Simulation summary

1. Sr2Ni3PtSn4 [#115]: r2SCAN colour CIELAB (L*) 77, colour CIELAB (a*) 2, colour CIELAB (b*) 9, colour CIELAB (C*) 9
2. YP5 (yttrium pentaphosphide) [#11]: GW (G0W0@r²SCAN) calculated band gap 0.8 eV
3. Nb3Mo4 [R-3]: r2SCAN permittivity at 633 nm (ε1) -3.1, permittivity at 633 nm (ε2) 22
4. cubic diamond (carbon), (110) slab, outermost layer C, subsurface C, from the bulk band edges: HSE06 surface ionization energy 6.8 eV; vs lab value: C (diamond, Fd-3m): surface ionisation energy 6.02 eV (298 K, photoelectric threshold)
5. C7H11NO4S [P-1]: r²SCAN+rVV10 energy above hull 142 meV/atom, cohesive energy 4.59 eV/atom, density 1.61 g/cm³
6. Co2FeSi [#225], under biaxial strain of +2.25% in the (001) plane, other dimensions fixed: PBEsol+DMFT largest lasting moment of a d shell in the paramagnet 2.562 μB, largest instantaneous moment of a d shell 2.757 μB
7. Zr10RhSnSb4 [#97]: r²SCAN+DMFT at 600 K with a fixed double counting magnetic ions' share of the states at the poorer edge of the gap by DMFT, taken as 0 if there is no gap or a wide band sets it 0.00 %
8. MgO (magnesium oxide) [#166], T/K = 600: r2SCAN frequency below which heat is carried in 100 nm grains (50%) 250 cm-1, frequency below which heat is carried in 100 nm grains (90%) 422 cm-1
9. Ga3AlO6 [P-1]: r2SCAN band gap's slope at 300 K (by thermal expansion) -0.16 meV/K, band gap's zero point shift (by thermal expansion) -70 meV, band gap's shift at 300 K (by thermal expansion) -93 meV
10. NaAlSn2O6 [R3]: MACE-MPA-0 (machine-learned potential) volume 12 Å³/atom
11. La2Au4ZnSn [#164]: r2SCAN width of hyperbolic range 0.00 eV, mean interband ε2 from 800 to 2500 nm 32
12. NaCuHgSiS4 [#82]: r2SCAN lowest optical phonon at the zone centre (negative if imaginary) 43.18 cm⁻¹
13. SrMgBiH [#129]: PBEsol calculated band gap 0.2 eV
14. Sr2InTaO6 [C2/m], Sr vacancy, in the growth that favours it most: r²SCAN with HSE06 band edges (remark: further charges may be stable) formation energy with Fermi level at valence band top (charge +4) 2.20 eV, formation energy with Fermi level at valence band top (charge +2) 2.01 eV, formation energy with Fermi level at valence band top (charge 0) 4.37 eV, formation energy with Fermi level at valence band top (charge -1) 4.79 eV, formation energy with Fermi level at valence band top (charge -2) 5.92 eV
15. defect chalcopyrite mercury thiogallate [#82]: r²SCANh lattice constant a 5.579 Å, lattice constant c 10.255 Å; vs lab value: a = 5.49 Å
16. LaAgSe2 [#9]: r²SCAN+rVV10 shifted to the HSE06 gap refractive index at long wavelengths 2.65, electronic permittivity 7.03, refractive index at 589 nm 2.92, birefringence at long wavelengths 0.090, birefringence at 589 nm 0.125, onset of direct absorption at 1 per μm 2.73 eV
17. EuNiOSe [#129]: r2SCAN nearest neighbours (Eu–O) 2.28 Å, nearest neighbours (Ni–Se) 2.42 Å
18. PtTiNb2S8 [#156], hafnium dopant on a niobium site (site 2 of 2), 1-in-8 replacement: vdW-DF (remark: doubtful: it includes the strain energy of another functional's geometry) substitution energy -1.5 eV
19. GeSc2Te4 [#166], under biaxial strain of +1.5% in the (0001) plane, other dimensions fixed: LDA energy relative to the unstrained cell 3.987 meV/atom, mean in-plane stress, positive in tension 1.489 GPa
20. LaRuIn [C2/m]: r2SCAN nearest neighbours (La–Ru) 2.44 Å, nearest neighbours (Ru–In) 2.74 Å
21. Y7Ga16Sb [#8]: r2SCAN bulk modulus 71 GPa
22. SbPS4 (antimony thiophosphate) [#20]: PBEsol mean electron effective mass 0.49 m_e
23. BaAu2InSe4 [I222]: r²SCAN+rVV10 interband ε2 (0.5 eV) 6.2, interband ε2 (0.75 eV) 8.2, interband ε2 (1 eV) 7.3, interband ε2 (1.25 eV) 3.8, interband ε2 (1.5 eV) 3.1, interband ε2 (2 eV) 1.9
24. Cs2SnSb2 [#15], selenium dopant on an antimony site, 1-in-12 replacement: r2SCAN substitution energy -0.7 eV